First-principles data

When intermetallic YNiAl11 (C2/m) is calculated with r2SCAN, the modulus of elasticity in shear is 36.4 GPa, the elastic modulus is 96.8 GPa, the Poisson's ratio σ is 0.33, the mass density is 3.45 g/cm³, the K is 92.7 GPa and the Ranganathan–Ostoja-Starzewski anisotropy index is 0.61.
When SrPt2AlGe (strontium platinum aluminum germanide) (P4/nmm) is calculated with r2SCAN, the modulus of elasticity in shear is 25.9 GPa, the elastic modulus is 71.7 GPa, the Poisson's ratio σ is 0.39, the mass density is 9.77 g/cm³, the K is 105 GPa and the Ranganathan–Ostoja-Starzewski anisotropy index is 4.0.
We ran r2SCAN on Y3PtZn3Si2 (yttrium platinum zinc silicide) (P-62m) and found that its modulus of elasticity in shear is 50.6 GPa, its elastic modulus is 129 GPa, its Poisson's ratio σ is 0.27, its mass density is 6.85 g/cm³, its K is 91.0 GPa and its Ranganathan–Ostoja-Starzewski anisotropy index is 1.7.
We ran r2SCAN on AlHSiO4 (P2/m) and found that its modulus of elasticity in shear is 202 GPa and its elastic modulus is 482 GPa.
When tantalum(IV) oxide (TaO2) (I41/amd) is calculated with r2SCAN, the modulus of elasticity in shear is 108 GPa, the elastic modulus is 279 GPa, the Poisson's ratio σ is 0.29, the mass density is 10 g/cm³, the K is 199 GPa and the Ranganathan–Ostoja-Starzewski anisotropy index is 4.1. Experiment gives TaO2 (phase not stated) a density of 10 g/cm³ (tetragonal).
We ran r2SCAN on intermetallic ScPdSn4 (I4/mcm) and found that its modulus of elasticity in shear is 29.1 GPa, its elastic modulus is 77.2 GPa, its Poisson's ratio σ is 0.33, its mass density is 7.43 g/cm³, its K is 73.4 GPa and its Ranganathan–Ostoja-Starzewski anisotropy index is 0.41.
We ran r2SCAN on gamma-Ni2Zn11 and found that its modulus of elasticity in shear is 55.4 GPa, its elastic modulus is 144 GPa, its Poisson's ratio σ is 0.30, its mass density is 8.11 g/cm³, its K is 118 GPa and its Ranganathan–Ostoja-Starzewski anisotropy index is 0.53.
We ran r²SCAN+rVV10 on Sr5BiAs2 (strontium bismuth arsenide) (I4/mcm) and found that its modulus of elasticity in shear is 26.0 GPa, its elastic modulus is 62.2 GPa, its Poisson's ratio σ is 0.20, its mass density is 4.90 g/cm³, its K is 34.2 GPa and its Ranganathan–Ostoja-Starzewski anisotropy index is 0.10.